DFT results

Compound, Symmetry, Functional, Result
Sc3Ni2Cu5Zn4, "R-3m, No. 166", DFT (r2SCAN), "volume of the conventional unit cell (hexagonal axes, Z = 3) 582.5 Å³"
BaCaIrGa, R3m, PET-OMAD-S (machine-learned potential), volume of the conventional unit cell (hexagonal axes) 376.0 Å³; number of formula units Z 3
ScPtGaGe, Amm2, DFT (r2SCAN), cell volume V (16 atoms) 270.7 Å³
CoFe, "Pmm2, No. 25", MACE-MPA-0 (machine-learned potential), volume of the conventional unit cell 92.78 Å³; number of formula units Z 4
ZnCd2STe2, "C222, No. 21", DFT (r2SCAN), volume of the unit cell 317.9 Å³; number of atoms in the cell 12
Ti2Si3C5, P3m1, DFT (PBEsol), volume of the conventional unit cell 113.3 Å³; number of formula units Z 1
Au2AgPdIn2, "P-4m2, No. 115", DFT (PBEsol), cell volume V (6 atoms) 124.4 Å³
LiY3, "P63/mmc, No. 194", hybrid DFT (HSE06), unit cell volume 245.5 Å³; number of formula units Z 2
W4S5Se3, "Cm, No. 8", PBE+D3(BJ), cell volume V (24 atoms) 437.4 Å³
Li2MgGeS4, "I-4, No. 82", DFT (r2SCAN), unit cell volume (Z = 2) 333.2 Å³
Hf2Ni5Cu2, C2/m, DFT (r2SCAN), volume of the unit cell 229.1 Å³; number of atoms in the cell 18
Ga3Al2N4Sb, "Cm, No. 8", DFT (PBEsol), unit-cell volume 265.2 Å³; number of atoms in the cell 20
SnSSe, "Pm, No. 6", rev-vdW-DF2, volume of the conventional unit cell 297.2 Å³; number of atoms in the cell 12
Sr8RuIr3, "Pm-3m, No. 221", rVV10, unit cell volume 385.3 Å³; number of formula units Z 1; volume per atom 32.11 Å³
Re2P, "Pnma, No. 62", revPBE+D3, unit cell volume 159.7 Å³; number of formula units Z 4
SrCa3SiN4, I41/a, hybrid DFT (HSE06), conventional cell volume 2275 Å³; number of atoms in the cell 144; volume per atom 15.80 Å³
Nb2VC2, P4/mbm, r2SCAN-L, cell volume V (10 atoms) 112.1 Å³
AuCm3O6, P-1, DFT (r2SCAN), volume of the unit cell (10 atoms) 147.7 Å³
Sn3Sb, "I-42d, No. 122", DFT (PBEsol), volume of the unit cell 436.4 Å³; number of atoms in the cell 16
MoCu2Al, "P4/mmm, No. 123", DFT (PBE), volume of the unit cell 53.93 Å³; number of formula units Z 1
MnVO4, "Pmn21, No. 31", DFT (PBE), unit cell volume 127.6 Å³; number of formula units Z 2; volume per atom 10.63 Å³
HfSnO4, "I-4m2, No. 119", PET-MAD-S 1.6 (machine-learned potential), cell volume V 166.6 Å³; number of atoms in the cell 12
BiNbO4, "I41/a, No. 88", r2SCAN+rVV10, cell volume V 317.3 Å³; number of formula units Z 4
SrNbWO6, "P4/mmm, No. 123", DFT (r2SCAN), unit cell volume 241.6 Å³; number of atoms in the cell 18